[rev-vdW-DF2] B20 chromium monogermanide, uniaxial [111] strain of -0.75%: net spin moment = 0.34 Bohr magnetons per atom
[r2SCAN meta-GGA] Tl₂AlGe₄BO₁₂ [I4̄]: net spin moment = 0.00 Bohr magnetons per atom
[GGA-PBEsol] MoRu4Co3 [Cmm2], at 3 GPa: net spin moment = 0.15 Bohr magnetons per atom
[r2SCAN+rVV10] Rb₂Ac₂USe₆ [C2/m]: net spin moment = 0.00 Bohr magnetons per atom
[r2SCAN+rVV10] Th₃UC₄ [P4/mmm]: net spin moment = 0.00 Bohr magnetons per atom
[r2SCAN meta-GGA] orthorhombic CaVO₃ [Pnma], at 4 gigapascals: net spin moment = 0.20 Bohr magnetons per atom
[r2SCAN+rVV10] NaSrBi₂Se₄ [I4̄m2]: net spin moment = 0.00 Bohr magnetons per atom
[r2SCAN meta-GGA] Sr3Ni8B8 [C2/m]: net spin moment = 0.00 Bohr magnetons per atom
[r2SCAN meta-GGA] Y₂Co₃Si₅ [Ibam]: net spin moment = 0.06 Bohr magnetons per atom
[r2SCAN meta-GGA] NaCl-type thulium nitride (remark: 4f moments left out): net spin moment = 0.00 Bohr magnetons per atom
[r2SCAN+U+rVV10] botallackite (copper oxychloride): net spin moment = 0.00 Bohr magnetons per atom
[r2SCAN meta-GGA] RbKBi₂O₆ [Fm3̄m]: net spin moment = 0.00 Bohr magnetons per atom
[r2SCAN meta-GGA] Co₂MnSn [P4/mmm]: net spin moment = 1.28 Bohr magnetons per atom [experiment: Co2MnSn (Fm-3m): saturation moment per atom 1.27 μB]
[r2SCAN meta-GGA] VCr [Imma]: net spin moment = 0.00 Bohr magnetons per atom
[r2SCAN meta-GGA] Cu₂Al₃ [P3̄m1]: net spin moment = 0.00 Bohr magnetons per atom
[r2SCAN meta-GGA] CoPd₆Au [P4/mmm]: net spin moment = 0.49 Bohr magnetons per atom
[r2SCAN+rVV10] HgZnAsBr [Pna2₁]: net spin moment = 0.00 Bohr magnetons per atom
[r2SCAN+U] TlBi₂MnO₆ [P1]: net spin moment = 0.00 Bohr magnetons per atom
[r2SCAN+rVV10] BiOS [Cmce]: net spin moment = 0.00 Bohr magnetons per atom
[r2SCAN+rVV10] In₂BiSe [P3̄m1]: net spin moment = 0.00 Bohr magnetons per atom
[r2SCAN meta-GGA] SrIrTeO₆ [P312]: net spin moment = 0.00 Bohr magnetons per atom
[vdW-DF2] iron(II) sulfide [P6₃/mmc], at the lattice parameters of VS: net spin moment = 1.21 Bohr magnetons per atom
[PBE0] GdZr₇O₁₅F [P1] (remark: the magnetic order is undecided): net spin moment = 0.29 Bohr magnetons per atom
[r2SCAN+U] Fe(BF₄)F [C2/c]: net spin moment = 0.00 Bohr magnetons per atom
[r2SCAN meta-GGA] Ca₃AlSb₃ [Pnma]: net spin moment = 0.00 Bohr magnetons per atom
[r2SCAN meta-GGA] Ba₂HfNbO₆ [Fm3̄m] (remark: the magnetic order is undecided): net spin moment = 0.00 Bohr magnetons per atom
[r2SCAN+rVV10] TlCuAsBr₆ [C2]: net spin moment = 0.00 Bohr magnetons per atom
[r2SCAN meta-GGA] NbFeNi [Pma2]: net spin moment = 1.00 Bohr magnetons per atom
[r2SCAN+rVV10] TeSO [P1]: net spin moment = 0.00 Bohr magnetons per atom
[r2SCAN meta-GGA] Nb₁₁N₁₄ [P3₁]: net spin moment = 0.00 Bohr magnetons per atom
[r2SCAN meta-GGA] NpCoBeP₂ [I4̄m2]: net spin moment = 0.74 Bohr magnetons per atom
[r2SCAN+rVV10] CaHg₃As₆O₁₈Br₂ [P1]: net spin moment = 0.00 Bohr magnetons per atom